{"formula": "Al4C2SeS", "sg": "I-4", "case": "Mg on Al's site", "xc": "DD-RSH-CAM", "(0/−1) acceptor level above the valence band [eV]": 1.09, "(0/−1) acceptor level below the conduction band [eV]": 1.52}